1. cubic InP(110)/cubic CdSe(110) interface: hybrid DFT (HSE06) valence offset (film less substrate) 0.41 eV
2. Fm-3m Cs2PbCl6(110) on P4/nmm AgLaOS(001), fit 2: r²SCAN+rVV10 with HSE06 band edges valence offset (film less substrate) -2.30 eV, conduction offset (film less substrate) -2.27 eV